At the DFT (r2SCAN) level, HfMoC2 (space group R-3m) shows a cell volume (hexagonal axes) of 135.1 Å³, a number of formula units Z of 3 and a volume per atom of 11.26 Å³.

According to hybrid DFT (HSE06), Sr15Ti16SnO48 (space group R3, rhombohedral) has a cell volume (hexagonal axes) of 2863 Å³ and a number of formula units Z of 3.